[r2SCAN meta-GGA] Ta4FeGe (P4/mcc, no. 124): density = 14.45 g/cm³, energy above competing phases = 44 meV/atom, cohesive energy = 6.93 eV/atom, states at Fermi level = 0.57 per eV per atom
[r2SCAN meta-GGA] Sr6Ni2Sn (Immm, no. 71): density = 4.07 g/cm³, cohesive energy = 2.75 eV/atom, states at Fermi level = 0.50 per eV per atom
[r2SCAN meta-GGA] tetragonal perovskite potassium chromium trifluoride: density = 3.37 g/cm³, cohesive energy = 4.27 eV/atom
[r2SCAN+rVV10] tetragonal γ-lithium aluminate: density = 2.66 g/cm³, energy above competing phases = 31 meV/atom, cohesive energy = 5.75 eV/atom; vs measured: density 2.55 g/cm³ (γ)
[r2SCAN meta-GGA] Hf3Tl (R3m, no. 160): density = 13.52 g/cm³, energy above competing phases = 48 meV/atom, cohesive energy = 5.27 eV/atom, states at Fermi level = 0.69 per eV per atom
[r2SCAN+rVV10] BaGa2Se4 (Cccm): density = 4.91 g/cm³, energy above competing phases = -39 meV/atom, cohesive energy = 4.00 eV/atom; vs measured: density 4.78 g/cm³ (SrAl2Se4 type, directly measured density)
[r2SCAN meta-GGA] Zr7Sn (P4/mmm, no. 123): density = 6.85 g/cm³, energy above competing phases = 49 meV/atom, cohesive energy = 5.55 eV/atom, states at Fermi level = 1.00 per eV per atom
[DFT (PBE)] Fe2CoNi (P4/mmm, no. 123): density = 8.24 g/cm³, energy above competing phases = 82 meV/atom, cohesive energy = 4.89 eV/atom, states at Fermi level = 1.30 per eV per atom
[r2SCAN meta-GGA] SrOsCdH6 (F-43m, no. 216): density = 6.90 g/cm³, energy above competing phases = 37 meV/atom, cohesive energy = 3.11 eV/atom
[r2SCAN+rVV10] sodium tellurite (P21/c, no. 14): density = 4.37 g/cm³, cohesive energy = 3.89 eV/atom
[r2SCAN meta-GGA] cubic perovskite cesium calcium chloride (Pm-3m, no. 221): density = 2.93 g/cm³, energy above competing phases = -17 meV/atom, cohesive energy = 3.95 eV/atom; vs measured: density 2.9 g/cm³
[DFT (PBE)] Ru2TaSi (Fm-3m): density = 11.84 g/cm³, energy above competing phases = 46 meV/atom, cohesive energy = 7.00 eV/atom, states at Fermi level = 1.19 per eV per atom
[DFT (PBE)] EuPd3 (Pm-3m, no. 221): density = 10.67 g/cm³, energy above competing phases = 14 meV/atom, cohesive energy = 3.83 eV/atom, states at Fermi level = 2.18 per eV per atom
[r2SCAN+rVV10] Pb2BiI (I41/amd, no. 141), NM calculation: density = 8.42 g/cm³, cohesive energy = 2.74 eV/atom, states at Fermi level = 0.061 per eV per atom
[DFT (PBE)] Ba2GaGeN (P21/m, no. 11): density = 5.22 g/cm³, energy above competing phases = -36 meV/atom, cohesive energy = 3.69 eV/atom, states at Fermi level = 0.04 per eV per atom
[r2SCAN+U] Y2MgMnO6 (P21/c, no. 14): density = 5.39 g/cm³, energy above competing phases = -27 meV/atom
[DFT (PBE)] V5B4S4 (Imm2, no. 44): density = 4.73 g/cm³, cohesive energy = 5.75 eV/atom, states at Fermi level = 0.44 per eV per atom
[r2SCAN meta-GGA] Ti3As2Se (P63/mmc, no. 194): density = 5.81 g/cm³, energy above competing phases = 39 meV/atom, cohesive energy = 4.82 eV/atom, states at Fermi level = 0.69 per eV per atom
[r2SCAN+rVV10] Ti2OI2 (I4/mmm, no. 139): density = 5.09 g/cm³, energy above competing phases = 167 meV/atom, cohesive energy = 4.65 eV/atom, states at Fermi level = 0.28 per eV per atom
[r2SCAN meta-GGA] TiSiO4 (I-4): density = 1.95 g/cm³, energy above competing phases = 85 meV/atom, cohesive energy = 6.54 eV/atom
[r2SCAN+rVV10] PbHgSnTe3 (R3m, no. 160): density = 7.40 g/cm³, energy above competing phases = 30 meV/atom, cohesive energy = 2.75 eV/atom
[r2SCAN+rVV10] RbLuSe2 (R-3m, no. 166): density = 6.02 g/cm³, energy above competing phases = -187 meV/atom, cohesive energy = 4.68 eV/atom
[DFT (PBEsol)] Ir2Os3ReO12 (P2/m, no. 10): density = 11.61 g/cm³, states at Fermi level = 0.39 per eV per atom
[r2SCAN+rVV10] Cs2RbCl3 (P-3m1, no. 164): density = 3.88 g/cm³, energy above competing phases = 10 meV/atom, cohesive energy = 3.37 eV/atom
[r2SCAN meta-GGA] Zr3Rh (I-42m, no. 121): density = 7.57 g/cm³, energy above competing phases = 2 meV/atom, cohesive energy = 6.07 eV/atom, states at Fermi level = 1.14 per eV per atom; vs measured: Zr3Rh (amorphous): density 7.53 g/cm³ (melt-spun metallic glass, nominal composition)
[r2SCAN meta-GGA] RbWF4 (P4/mbm): density = 5.53 g/cm³, cohesive energy = 4.54 eV/atom
[r2SCAN meta-GGA] Ac3Al2S7 (P63, no. 173): density = 5.28 g/cm³, energy above competing phases = 80 meV/atom, cohesive energy = 5.20 eV/atom, states at Fermi level = 0.10 per eV per atom
[r2SCAN meta-GGA] MgTiB4 (P6/mmm): density = 3.52 g/cm³, cohesive energy = 5.82 eV/atom, states at Fermi level = 0.129 per eV per atom
[r2SCAN+rVV10] Y2TcO4 (Cmce, no. 64): density = 6.06 g/cm³, energy above competing phases = 189 meV/atom, cohesive energy = 6.83 eV/atom
[DFT (PBEsol)] rock-salt strontium telluride (Fm-3m, no. 225): density = 4.957 g/cm³, mean distance to the nearest neighbour = 3.304 Å, lattice constant a = 6.607 Å, mean distance from the Sr site to its 6 nearest neighbours = 3.304 Å; vs measured: density 4.83 g/cm³ (rock-salt), a = 6.66 Å (NaCl type, 298 K)
[r2SCAN+rVV10] PtBiH (P-6m2, no. 187): density = 14.42 g/cm³, cohesive energy = 3.52 eV/atom, states at Fermi level = 0.235 per eV per atom
[r2SCAN+rVV10] BeThN2 (I-42d): density = 9.39 g/cm³, energy above competing phases = 442 meV/atom, cohesive energy = 6.15 eV/atom; vs measured: BeThN2 (hexagonal): density 9.464 g/cm³ (X-ray density)